1. alpha2-Ti3Al, Al 2p core electrons, reference: aluminium, in space group 225: DFT (r2SCAN) BE relative to E_F 71.27 eV, core-level shift -1.43 eV, initial-state CLS -1.66 eV, core-level shift due to final-state effects 0.23 eV
2. HfNi2Pd in #123: DFT (r2SCAN) small-sphere absorption in water over the 400–700 nm range 7.7 μm²/μm³, small-sphere absorption in water over the 700–1350 nm range 1.4 μm²/μm³
3. Sr3US7 in #44: r2SCAN+rVV10 magnetic moment per atom 0.18 Bohr magnetons per atom
4. CsCoHP3O10 in C2: r2SCAN+U shifted to the HSE06 gap RI (long-wavelength limit) 1.64, optical permittivity ε_opt 2.71, refractive index at 589 nm 1.69, long-wavelength birefringence 0.092, birefringence Δn at 589 nm 0.132, Abbe coefficient 13
5. Zn0.6875Cd0.3125S–MgS0.875Se0.125 heterointerface on a (001) GaAs substrate: HSE06 + SOC conduction band offset of MgS0.875Se0.125 with respect to Zn0.6875Cd0.3125S 0.745 eV, valence band offset of Zn0.6875Cd0.3125S with respect to MgS0.875Se0.125 0.821 eV, calculated E_g(Zn0.6875Cd0.3125S) 2.668 eV, calculated E_g(MgS0.875Se0.125) 4.234 eV
6. Mo2Co3Ir3 in #38: DFT (r2SCAN) calculated SOC-corrected band gap 0.00 eV
7. D03 Fe3Ga in #225, substitutional Cu on the Fe site (next to 8 Fe), 1 of 24 replaced: DFT (PBEsol) energy of substitution 0.49 eV
8. Y2ScPt6Pd3 in #12, ε_biax = +1.5% in the (010) plane, all other strains zero: DFT (PBEsol) lowest zone-centre optic mode frequency (negative when imaginary) 68.39 cm⁻¹